With r2SCAN, we obtain for CeAc₂N₃ (space group Cmc2₁) an energy offset ΔE to the next same-spin valence band of 1.31 eV. With r2SCAN+U, we obtain for Mg2MnWO6 (space group P21/c) an energy offset ΔE to the next same-spin valence band of 0.00 eV. With r2SCAN+U+rVV10, we obtain for RbFe₂AuCl₈ (space group P1̄) an energy offset ΔE to the next same-spin valence band of 0.05 eV. With r2SCAN, we obtain for NiCo₄VS₈ (space group R3m) an energy offset ΔE to the next same-spin valence band of 0.03 eV. Calculations on Ca₂NbWO₆ (space group P2₁/c) with r2SCAN+U yield an energy offset ΔE to the next same-spin valence band of 0.04 eV. Calculations on CaNi2O4 (space group P-1) with r2SCAN+U yield an energy offset ΔE to the next same-spin valence band of 0.03 eV. With r2SCAN+U, we obtain for Ca6Co3ScO12 (space group C2) an energy offset ΔE to the next same-spin valence band of 0.00 eV. Calculations on NaFe(SeO3)2 (space group Pnma) with r2SCAN+U yield an energy offset ΔE to the next same-spin valence band of 0.00 eV. Calculations on Bi₅FeTi₃O₁₅ (space group Cm) with r2SCAN+U yield an energy offset ΔE to the next same-spin valence band of 0.38 eV. With r2SCAN, we obtain for Sr₂Ti₂SbAsOF₂ (space group I4mm) an energy offset ΔE to the next same-spin valence band of 0.05 eV. With r2SCAN, we obtain for Cu₂ScO₄ (space group I4₁/a) an energy offset ΔE to the next same-spin valence band of 0.07 eV. With r2SCAN+U+rVV10, we obtain for Ti₂I₃Cl₃ (space group Amm2) an energy offset ΔE to the next same-spin valence band of 0.00 eV. Calculations on Sm₂USe₅ (space group Pnma) with r2SCAN+rVV10 yield an energy offset ΔE to the next same-spin valence band of 0.24 eV. With r2SCAN+rVV10, we obtain for BaMnGeS₄ (space group Fdd2) an energy offset ΔE to the next same-spin valence band of 0.00 eV. Calculations on Ag₂CuZnF₆ (space group P2₁/c) with r2SCAN yield an energy offset ΔE to the next same-spin valence band of 0.01 eV. Calculations on AgF2 (space group Cmce) with r2SCAN+rVV10 yield an energy offset ΔE to the next same-spin valence band of 0.65 eV.